DFT results

DFT (r2SCAN) gives He in an interstitial position (He<sub>i</sub>) in CaTa<sub>2</sub>O<sub>6</sub> (P-31m) a change in total magnetization of the cell upon insertion of one He atom of 0.00 μB.
DFT (r2SCAN) predicts that Cu2SiSe3 (Cmc21) (at 600 K) has a median mean free path of heat carriers of 73 nm, a median group velocity v<sub>g</sub> of the heat carriers of 2.2 km/s and a median lifetime of the phonons responsible for heat conduction of 25 ps.